compound	space group	method	calculated direct band gap [eV]
FeAlTiO5	Cmc21	DFT-HSE06	3.83